We ran SCAN on BaHf₂O₆Pb (P4/mmm) and found that its unit-cell volume is 140.7 Å³ and its number of atoms in the cell is 10.
When CuMgZr₄ (P4/mmm) is calculated with HISS, the unit-cell volume (6 atoms) is 130.9 Å³ and the volume per atom is 21.82 Å³.
We ran r2SCAN on GaLiSrZn₂ (Imm2) and found that its unit-cell volume is 211.5 Å³, its number of formula units Z is 2 and its volume per atom is 21.15 Å³.
When CsTlSnF6 (P312) is calculated with PET-MAD-S 1.6 (machine-learned potential), the unit-cell volume is 210.5 Å³ and the number of atoms in the cell is 9.
When Ag16AlB15Se32 (I-4) is calculated with r2SCAN, the unit-cell volume (128 atoms) is 2487 Å³.
When Cs₂F₂I₄Nb (I4/mmm) is calculated with r²SCAN+rVV10, the unit-cell volume is 701.1 Å³ and the number of atoms in the cell is 18.
When Mg4HgSe5 (I-4m2) is calculated with r²SCAN+rVV10, the unit-cell volume is 531.2 Å³, the number of formula units Z is 2 and the volume per atom is 26.56 Å³.
When As₃CaRh₄ (P4/mmm) is calculated with r2SCAN, the unit-cell volume is 135.0 Å³ and the number of atoms in the cell is 8.
We ran MACE-MPA-0 (machine-learned potential) on δ-CuTi (P4/mmm) and found that its unit-cell volume is 28.86 Å³, its number of formula units Z is 1 and its volume per atom is 14.43 Å³.
When NiNb2S5 (Cmcm) is calculated with r²SCAN+rVV10, the unit-cell volume is 630.1 Å³ and the number of formula units Z is 4.
When FeNi (C2/m) is calculated with HSE06 (remark: doubtful: it relaxed to a cell whose proportions differ from the given one's by over 8%), the unit-cell volume is 47.70 Å³, the number of formula units Z is 2 and the volume per atom is 11.93 Å³.
We ran MACE-MPA-0 (machine-learned potential) on Na₄O₅U (I4/m) and found that its unit-cell volume (20 atoms) is 278.6 Å³.
When Ba₄Co₄La₂O₁₅Sr₂ (Cc) is calculated with r²SCAN+U, the unit-cell volume (108 atoms) is 1656 Å³.
We ran vdW-DF-cx on Hf₅MoRu₄ (P4/mmm) and found that its unit-cell volume is 169.2 Å³ and its number of atoms in the cell is 10.
When Nb2InB2 (Cmmm) is calculated with r²SCAN-L, the unit-cell volume (10 atoms) is 138.9 Å³.
We ran r2SCAN on Mn₃V (Immm) and found that its unit-cell volume (Z = 2) is 113.8 Å³.
We ran PBE on Ca₄Eu₂Mg₃ (I4/mcm) and found that its unit-cell volume is 1320 Å³ and its number of formula units Z is 4.
When Ba₂Cu₂SeTe₂ (C2/m) is calculated with r2SCAN, the unit-cell volume is 462.3 Å³ and the number of formula units Z is 2.
We ran r2SCAN on M-type GdO₄Ta and found that its unit-cell volume (Z = 4) is 303.4 Å³.
We ran PBEsol on BaBiNa (P6̄2m) and found that its unit-cell volume (9 atoms) is 322.6 Å³.
When Co₂Ge₂La (I4/mmm) is calculated with r2SCAN, the unit-cell volume is 173.6 Å³ and the number of formula units Z is 2.
When GdIrSi (Pnma) is calculated with PBE, the unit-cell volume (Z = 4) is 220.4 Å³.
We ran r2SCAN on As₂Ba₂O₇ (Imma) and found that its unit-cell volume (Z = 4) is 577.2 Å³ and its volume per atom is 13.12 Å³.
When LaSbO4 (I41/a) is calculated with rev-vdW-DF2, the unit-cell volume (Z = 4) is 345.1 Å³.